DFT results

compound, symmetry, system, functional, remark, result
Cu2SnSiO6, Pmm2, +2.25% shear strain between [100] and [010], r2SCAN, not the ground state; doubtful: it relaxed to a cell whose proportions differ from the given one's by over 8%, min. optical phonon freq. at Γ (imag. as negative) 29.94 cm^-1
C12H8N2Te4, P-1, -, rVV10, -, min. optical phonon freq. at Γ (imag. as negative) 29.83 cm^-1
Sr2Mg2Pt2Si3Ge, "C2, no. 5", -, PET-MAD-S 1.6 (machine-learned potential), -, min. optical phonon freq. at Γ (imag. as negative) 73.84 cm^-1
HfCo3, "Pm-3m, no. 221", in the HfIr3 lattice, PBEsol, -, min. optical phonon freq. at Γ (imag. as negative) 48.23 cm^-1
Co2NiSi3P6, "C2, no. 5", pressure: 8 GPa, r2SCAN, -, min. optical phonon freq. at Γ (imag. as negative) 36.76 cm^-1
Sr3NiO, Pm-3m, -, PET-OMat-S (machine-learned potential), -, min. optical phonon freq. at Γ (imag. as negative) 70.05 cm^-1
AgCuAl2Te4, I-4, -, PBEsol, -, min. optical phonon freq. at Γ (imag. as negative) 43.09 cm^-1; mean phonon thermal conductivity κph at a temperature of 300 K 4.830 W/(m K); κph(300 K) perpendicular to the c axis 4.997 W/(m K); c-axis phonon thermal conductivity κph at T = 300 K 4.497 W/(m K); average lattice thermal conductivity of the isotopically pure crystal at 300 K 4.887 W/(m K)
CdZn2In2O6, "R3m, no. 160", -3% (11-20) biaxial strain, r2SCAN, -, min. optical phonon freq. at Γ (imag. as negative) 36.28 cm^-1
Pb2CdO2I2, "C2/m, no. 12", -, LDA, -, min. optical phonon freq. at Γ (imag. as negative) 48.97 cm^-1
C5H3ClN2O2, "P1, no. 1", pressure: 4 GPa, r2SCAN+D3(BJ), -, min. optical phonon freq. at Γ (imag. as negative) 80.54 cm^-1
half-Heusler TiPdSn, -, -, r2SCAN, -, min. optical phonon freq. at Γ (imag. as negative) 191.1 cm^-1
Ag2InGaTe4, "I-42m, no. 121", -, PET-OMat-S (machine-learned potential), -, min. optical phonon freq. at Γ (imag. as negative) 33.88 cm^-1; mean phonon thermal conductivity κph at a temperature of 300 K 1.875 W/(m K); κph(300 K) perpendicular to the c axis 1.998 W/(m K); c-axis phonon thermal conductivity κph at T = 300 K 1.628 W/(m K); average lattice thermal conductivity of the isotopically pure crystal at 300 K 1.884 W/(m K)